Within PBEsol with spin–orbit coupling, In₃Te₄ (indium telluride) (R-3m) is found to have a phonon energy below which half of the resistivity at 77 K lies of 6.4 meV.
ScAu₄ intermetallic (I4/m) was studied in PBEsol with spin–orbit coupling, where its phonon energy below which half of the resistivity at 77 K lies equals 9.3 meV.
hafnium (P6₃/mmc) was studied in PBEsol with spin–orbit coupling, where its phonon energy below which half of the resistivity at 77 K lies equals 10 meV.
Within PBEsol with spin–orbit coupling, Ba₅Al₅Pb intermetallic (P-6m2) is found to have a phonon energy below which half of the resistivity at 77 K lies of 8.5 meV.
Nb₂CTeSe (P3m1) was studied in r2SCAN meta-GGA, where its phonon energy below which half of the resistivity at 77 K lies equals 17 meV.
HfPdAs (hafnium palladium arsenide) (P-62m) was studied in PBEsol with spin–orbit coupling, where its phonon energy below which half of the resistivity at 77 K lies equals 10 meV.
Within PBEsol with spin–orbit coupling, tungsten aluminum boride MAB phase is found to have a phonon energy below which half of the resistivity at 77 K lies of 16 meV.
Within DFT (PBEsol), Nb₅Pd₄As₄ (niobium palladium arsenide) (I4/m) is found to have a phonon energy below which half of the resistivity at 77 K lies of 12 meV.
Within PBEsol with spin–orbit coupling, Ca₂MgPt₂ intermetallic (Immm) is found to have a phonon energy below which half of the resistivity at 77 K lies of 10 meV.
TbCoSi3 (I4mm) was studied in r2SCAN meta-GGA, where its phonon energy below which half of the resistivity at 77 K lies equals 18 meV.
ThNiIn intermetallic (P-62m) was studied in PBEsol with spin–orbit coupling, where its phonon energy below which half of the resistivity at 77 K lies equals 9.0 meV.
Within r2SCAN meta-GGA, ScMgRh4Al2 (P4/mmm) is found to have a phonon energy below which half of the resistivity at 77 K lies of 18 meV.
Sc₃Mg₄Al intermetallic (Immm) was studied in r2SCAN meta-GGA, where its phonon energy below which half of the resistivity at 77 K lies equals 14 meV.
Within PBEsol with spin–orbit coupling, CaTaIr2Al (I-4m2) is found to have a phonon energy below which half of the resistivity at 77 K lies of 8.5 meV.